Crystal & Theory & log10 of the p-type carrier density in 1/cm³ & Supersaturation of the dopant [eV] \\
\hline
GaSe:Zn (N_Zn = 10^17.9 cm⁻³, T$_{growth}$ = 900 °C, anion share = 1) & r2SCAN & 17.22 & -0.211 \\